DFT results

| formula | space group | theory | remark | result |
|---|---|---|---|---|
| Ag2GeSn | P4/mmm | DFT-r2SCAN | - | volume of the conventional unit cell 79.13 Å³; number of formula units Z 1 |
| CrN2Ti | P4/mmm | SevenNet-l3i5 (machine-learned potential) | - | unit-cell volume 37.12 Å³; number of atoms in the cell 4 |
| BaH2In2 | P-3m1 | PET-OMAD-S (machine-learned potential) | - | unit cell volume (Z = 1) 100.7 Å³; volume per atom 20.15 Å³ |
| gallium orthovanadate | I4_1/a | DFT-r2SCAN | doubtful: a label or description may not fit the structure that was computed | conventional cell volume 285.3 Å³; number of atoms in the cell 24 |
| ordered Ga0.8Al0.2N | Imm2 | DFT-PBEsol | - | unit cell volume 223.6 Å³; number of atoms in the cell 20 |
| CoNiO2 | R-3m | MACE-MPA-0 (machine-learned potential) | - | volume of the unit cell (hexagonal axes, Z = 3) 125.7 Å³ |
| C4HfMoSi2 | P3m1 | DFT (LDA) | - | unit cell volume (Z = 1) 95.04 Å³ |
| tricopper phosphide | Pm-3m | optB88-vdW | - | unit-cell volume (Z = 1) 86.76 Å³ |
| TaTi2Mo5 | Fmmm | DFT-HSE06 | - | unit-cell volume 502.8 Å³; number of formula units Z 4 |
| STeW | C2/m | PET-MAD-S 1.6+D3(BJ) (machine-learned potential) | - | volume of the conventional unit cell 525.0 Å³; number of atoms in the cell 24; volume per atom 21.87 Å³ |
| LiZnP | F-43m | DFT-PBEsol | - | volume of the unit cell (12 atoms) 183.9 Å³; volume per atom 15.32 Å³ |
| Hf2In2N | P-3m1 | DFT-r2SCAN | - | unit cell volume 90.90 Å³; number of atoms in the cell 5 |
| Zr2AlN | R-3m | OFR2 | - | conventional cell volume (hexagonal axes) 194.5 Å³; number of atoms in the cell 12 |
| NaLi6Au5 | Immm | DFT-r2SCAN | - | cell volume V 375.8 Å³; number of atoms in the cell 24; volume per atom 15.66 Å³ |
| CaCu4Zn8 | I4/mmm | DFT-r2SCAN | - | unit-cell volume (Z = 2) 373.4 Å³; volume per atom 14.36 Å³ |
| HfSnS2Se2 | P-3m1 | r2SCAN+D3(BJ) | - | cell volume (Z = 1) 144.1 Å³; volume per atom 24.01 Å³ |
| Pd3Pb2As | Cmc21 | DFT-r2SCAN | - | volume of the unit cell 483.6 Å³; number of atoms in the cell 24 |
| sodium tetrathioarsenate | I-43m | DFT-HSE06 | - | unit-cell volume (Z = 2) 354.4 Å³; volume per atom 22.15 Å³ |
| PbS2Sn | P-3m1 | DFT-r2SCAN | - | unit-cell volume 104.1 Å³; number of atoms in the cell 4 |
| L12 FePt3 | - | DFT-r2SCAN | - | unit cell volume 58.60 Å³; number of formula units Z 1 |
| GaInSb2 | F-43m | DFT-PBEsol | - | cell volume V 2023 Å³; number of formula units Z 16 |
| CHf4PSi2 | P-3m1 | optB86b-vdW | - | volume of the unit cell (8 atoms) 134.3 Å³ |
| Mn2SSe | R-3m | r2SCAN+rVV10 | - | unit cell volume (hexagonal axes) 219.5 Å³; number of formula units Z 3; volume per atom 18.29 Å³ |
| BaCsI3 | Pnma | DFT-PBEsol | - | unit cell volume 963.4 Å³; number of atoms in the cell 20 |
| C2LuO6Rb | C2/c | DFT-r2SCAN | - | cell volume 523.2 Å³; number of atoms in the cell 40; volume per atom 13.08 Å³ |
| CuGaSi | F-43m | DFT-PBE | - | volume of the conventional unit cell (Z = 4) 196.3 Å³ |
| Pb3S2SnTe2 | P4/mmm | DFT-PBE | - | unit cell volume (Z = 1) 248.4 Å³; volume per atom 31.06 Å³ |
| Os3Ti4 | I4/mmm | DFT-r2SCAN | - | unit-cell volume (14 atoms) 208.2 Å³ |
| GaIn3O6 | R3 | DFT-PBE | - | volume of the conventional unit cell (hexagonal axes) 372.3 Å³; number of formula units Z 3; volume per atom 12.41 Å³ |
| ordered In0.5Ga0.5P0.5As0.5 | P3m1 | DFT-PBEsol | - | conventional cell volume (4 atoms) 96.13 Å³ |
| ZrTe3 | P21/m | vdW-DF3-opt2 | - | volume of the unit cell 231.1 Å³; number of atoms in the cell 8 |
| 3C-carborundum | F-43m | SCAN+rVV10 | - | volume of the unit cell (8 atoms) 82.31 Å³ |